r2SCAN+rVV10 run on RbNaPuCl6 (P-31c) finished: calculated VBM–CBM gap = 1.2 eV